Computed values

Within DFT (r2SCAN), SrLa2PtO5 (strontium lanthanum platinum oxide) in #127 is found to have a bulk over shear modulus of 3.88, a longitudinal sound speed of 4.56 km/s, a transverse sound speed of 2.00 km/s, a mean sound speed of 2.26 km/s, a Debye temperature of 271 K and a minimum lattice thermal conductivity of 0.77 W/(m K).
Within DFT (r2SCAN), Y2ZrP3 (yttrium zirconium phosphide) in #139 is found to have a resistivity times mean free path along worst axis of 21.0 ×10⁻¹⁶ Ω m².
Within DFT (r2SCAN), NbScSi2O8 in #119 is found to have a nearest neighbours (Si–O) of 1.62 Å, a nearest neighbours (Nb–O) of 2.04 Å and a nearest neighbours (Sc–O) of 2.10 Å.
Within r2SCAN+rVV10 shifted to the HSE06 gap, Cs2Rb2TeSe in P4mm is found to have a refractive index at 589 nm (across c) of 1.99 and a refractive index at 589 nm (along c) of 2.00.
Within r2SCAN+U, a (0001)-oriented surface of InMoO4 (indium molybdenum oxide) in #164 (top layer a half-occupied layer of In, then O, from the bulk band edges) is found to have a surface electron affinity of 3.75 eV.
Within DFT (r2SCAN), BaLaCu2Ge2 (barium lanthanum copper germanide) in #164 is found to have a width of hyperbolic range of 0.07 eV and a mean interband ε2 from 800 to 2500 nm of 26.
Within DFT (PBEsol), In2AlSb3 (indium aluminum antimonide) in #156 is found to have a lowest optical phonon at the zone centre (negative if imaginary) of 23.41 cm⁻¹.
Within DFT (r2SCAN), ordered ZrSi0.5Ge0.5O4 in #119 (-1% (110) biaxial strain) is found to have a lowest optical phonon at the zone centre (negative if imaginary) of 114.6 cm⁻¹, a mean electronic relative permittivity of 3.997 and a long-wavelength refractive index (mean over directions) of 1.999.
copper(II) selenate in #15 (at 600 kelvin) was studied in DFT (r2SCAN), where its median speed (heat carriers along the best direction) equals 2.4 km/s and its median lifetime (heat carriers along the best direction) equals 5.2 ps.
Within r2SCAN+U, K2NaPuF6 in P21/c is found to have a calculated band gap of 2.32 eV.
chromium orthovanadate in #31 was studied in r2SCAN+U, where its energy above hull equals 44 meV/atom and its density equals 4.65 g/cm³.
the Th-Al compound Th3Al2 in #127 was studied in DFT (r2SCAN), where its states at the Fermi level equals 1.26 per eV per atom.